DFT results

According to hybrid DFT (HSE06), NaGaSn2F8 (space group #2) has a calculated lowest direct bandgap of 4.30 eV, a calculated band gap including spin-orbit coupling of 4.21 eV and a calculated minimum direct band gap with spin-orbit coupling of 4.29 eV.
According to r2SCAN+rVV10, KCmSiS4 (space group #4) has an EFG Vzz (K) of 0.88 ×10²¹ V/m², an EFG asymmetry (K) of 0.35, a K quadrupolar coupling constant CQ (absolute value) of 1.29 MHz, a K NQR frequency ν_NQR (highest line) of 0.657 MHz, an EFG Vzz (Si) of -1.15 ×10²¹ V/m² and an EFG asymmetry (Si) of 0.43.
At the r2SCAN+rVV10 with HSE06 band edges level, P42/mnm MgF2(110) on P-3m1 AgScSe2(10-10) shows a ΔEv (MgF2 relative to AgScSe2) of -5.99 eV and a ΔEc (MgF2 relative to AgScSe2) of 2.29 eV.
At the r2SCAN+rVV10 level, PrZrCl7 (space group Pc) shows a volumetric mass density of 3.19 g/cm³ and a decomposition energy ΔEd (compound minus competing phases) of 29 meV per atom.
At the HSE06 + SOC level, negative charge carriers (e⁻) in Rb2Pd3S4 (space group #69) shows a Seebeck coefficient (1e+18 cm⁻³ doping, 600 K) of -706 uV/K, a Seebeck coefficient (1e+19 cm⁻³ doping, 600 K) of -508 uV/K, a Seebeck coefficient (1e+20 cm⁻³ doping, 600 K) of -312 uV/K and a Seebeck coefficient (1e+21 cm⁻³ doping, 600 K) of -125 uV/K.
According to DFT-PBEsol, CuCrO2 (space group Cmcm) (+1.5% uniaxial strain along [100]) has a maximum distance from Cu to its first-shell neighbors of 1.833 Å and an average transverse strain of -0.310 %.
According to RPA+ on HSE06's orbitals, the nitrogen–vacancy pair moving on the oxygen sublattice in SrTiO3 (STO) (tetragonal, singly positive) (remark: The test that the top is a first-order saddle didn't settle; this method missed its lab check) has a migration energy barrier for 3D percolation of 1.48 eV.
At the DFT (r2SCAN) level, ScSe (scandium monoselenide) (space group #194) shows a resistivity ρ at 300 K of 65 uOhm cm.